DFT results

- La4Co3Ga16 (P4/mmm, no. 123): r²SCAN minimum Co–Ga interatomic distance 2.45 Å, distance between nearest gallium atoms 2.51 Å, minimum La–Ga interatomic distance 3.08 Å
- Ta2NbRuPt2 (Pmma, no. 51): r²SCAN minimum Ta–Ru interatomic distance 2.67 Å, minimum Nb–Ru interatomic distance 2.79 Å, minimum Ta–Pt interatomic distance 2.82 Å